Calculated properties

Ge2SnSiO8 (Imm2, #44) / MACE-MPA-0 (machine-learned potential) / conventional cell volume: 239.7 Å³ / number of formula units Z: 2 / volume per atom: 9.987 Å³
Mo3Pt5 (Pbam, #55) / SevenNet-0 (machine-learned potential) / unit-cell volume: 249.3 Å³ / number of formula units Z: 2 / volume per atom: 15.58 Å³
TiRuC (Pmn2_1, #31) / PET-OMAD-S (machine-learned potential) / conventional cell volume (Z = 2): 69.91 Å³
CuInSnTe4 (I-4, #82) / HSE06 / volume of the conventional unit cell (Z = 2): 464.9 Å³
LaPt2Ge3 (I4/mmm) / r2SCAN / volume of the unit cell (Z = 4): 474.5 Å³
Cs2NaYBr6 (P2_1/c, #14) / r2SCAN+rVV10 / conventional cell volume (Z = 2): 704.2 Å³ / volume per atom: 35.21 Å³
TeCl4 (C2/c, #15) / PBE (remark: it relaxed far from the starting structure) / volume of the unit cell (Z = 16): 3200 Å³
BaSrSi (F-43m, #216) / PBEsol / conventional cell volume: 460.7 Å³ / number of formula units Z: 4
La2CrN3 (Immm, #71) / r2SCAN / conventional cell volume: 183.6 Å³ / number of atoms in the cell: 12
SbSeI (Pnma) / PBE+D3 / unit cell volume: 403.1 Å³ / number of atoms in the cell: 12 / volume per atom: 33.59 Å³
YAgO2 (R-3m, #166) / r2SCANh / unit-cell volume (hexagonal axes, 12 atoms): 197.2 Å³
Cd2CuO3 (Immm) / PBE / cell volume V: 152.9 Å³ / number of formula units Z: 2
PtNi3 (Cmmm, #65) / MEAM (force field) / volume of the conventional unit cell (8 atoms): 97.04 Å³
cubic MgZrF6 / HSE06 / unit cell volume (Z = 4): 509.4 Å³ / volume per atom: 15.92 Å³
GeSi7 (Cm, #8) / PBEsol / cell volume V (16 atoms): 327.1 Å³ / volume per atom: 20.44 Å³
LuTiNO2 (I2_12_12_1, #24) / PBEsol / cell volume V: 222.0 Å³ / number of formula units Z: 4
SrO (P6_3/mmc, #194) / AM05 / volume of the conventional unit cell: 80.06 Å³ / number of formula units Z: 2 / volume per atom: 20.01 Å³
SnHfSSe3 (P3m1) / optB88-vdW / conventional cell volume: 153.9 Å³ / number of atoms in the cell: 6
RuFe4 (Fmmm, #69) / PBEsol / cell volume (20 atoms): 234.0 Å³
Ba2Cd2OS3 (Pmc2_1, #26) / r2SCAN / unit cell volume (Z = 2): 396.6 Å³ / volume per atom: 24.79 Å³
Al2AsSb (Pmc2_1, #26) / optB88-vdW / cell volume V: 217.1 Å³ / number of formula units Z: 2 / volume per atom: 27.14 Å³
B2 RhAl (Pm-3m, #221) / rSCAN / unit-cell volume: 26.64 Å³ / number of formula units Z: 1
KAuCl4 (P21/c) / PBEsol / cell volume V (24 atoms): 667.3 Å³ / volume per atom: 27.81 Å³
TiWN3 (P2/m, #10) / r2SCAN / volume of the unit cell: 394.4 Å³ / number of atoms in the cell: 40